O<sub>19</sub>Rb<sub>2</sub>Si<sub>8</sub>Zn<sub>2</sub> [C2] by r²SCAN -> quadrupole coupling size (Zn) 15.9 MHz, highest NQR line (Zn) 4.53 MHz